Calculated properties

alpha-LiNbWO₆
functional: r2SCAN meta-GGA
average net Bader charge per Li atom: 0.92 e
average net Bader charge per Nb atom: 2.92 e
average net Bader charge per W atom: 3.08 e
average net Bader charge per O atom: -1.15 e

Ba5P2 (C2/c)
functional: r²SCAN+rVV10
average net Bader charge per Ba atom: 0.79 e
average net Bader charge per P atom: -1.94 e

barium silver tin antimonide (Ba₂Ag₄Sn₃Sb) (#115)
functional: r2SCAN meta-GGA
average net Bader charge per Ba atom: 1.30 e
average net Bader charge per Ag atom: -0.44 e
average net Bader charge per Sn atom: -0.14 e
average net Bader charge per Sb atom: -0.39 e

Ca-Ni-In compound CaNiIn (#12)
functional: r2SCAN meta-GGA
average net Bader charge per Ca atom: 1.34 e
average net Bader charge per Ni atom: -0.80 e
average net Bader charge per In atom: -0.54 e

V-Ni-Pt compound V₂Ni₄Pt₃ (#12)
functional: r2SCAN meta-GGA
average net Bader charge per V atom: 1.30 e
average net Bader charge per Ni atom: -0.04 e
average net Bader charge per Pt atom: -0.81 e

silver tin telluride (Ag₃Sn₄Te₈) (#12)
functional: r²SCAN+rVV10
average net Bader charge per Ag atom: 0.21 e
average net Bader charge per Sn atom: 0.76 e
average net Bader charge per Te atom: -0.46 e

C8H9NO6 (P-1)
functional: r²SCAN+rVV10
average net Bader charge per C atom: 0.72 e
average net Bader charge per H atom: 0.34 e
average net Bader charge per O atom: -1.24 e
average net Bader charge per N atom: -1.37 e

Gd2MgGe2 (P4/mbm)
functional: r2SCAN meta-GGA
average net Bader charge per Gd atom: 1.34 e
average net Bader charge per Mg atom: 1.02 e
average net Bader charge per Ge atom: -1.85 e

copper nickel fluoride (CuNi₂F₆) (#136)
functional: r²SCAN+U
average net Bader charge per Cu atom: 1.47 e
average net Bader charge per Ni atom: 1.51 e
average net Bader charge per F atom: -0.75 e

sodium zinc oxide (Na₂Zn₂O₃) (#14)
functional: r2SCAN meta-GGA
average net Bader charge per Na atom: 0.86 e
average net Bader charge per Zn atom: 1.21 e
average net Bader charge per O atom: -1.38 e

As2Se2Cl (P-1)
functional: r²SCAN+rVV10
average net Bader charge per As atom: 0.62 e
average net Bader charge per Se atom: -0.37 e
average net Bader charge per Cl atom: -0.50 e

Ca-Mg-Pt compound Ca₂MgPt₂ (#15)
functional: r2SCAN meta-GGA
average net Bader charge per Ca atom: 1.36 e
average net Bader charge per Mg atom: 1.33 e
average net Bader charge per Pt atom: -2.03 e